Calculated properties

Calculations on IrWO6 [P21/c] with DFT (r2SCAN) yield a mass density of 7.66 g cm⁻³.